{"formula": "CrB", "sg": "Cmcm", "xc": "DFT (PBEsol)", "unit cell volume (8 atoms) [Å³]": 65.07, "volume per atom [Å³]": 8.134}